{"formula": "ScPb2SbO6", "sg": "P4/mmm", "xc": "DFT (PBE)", "atomic volume [Å^3/atom]": 13.8}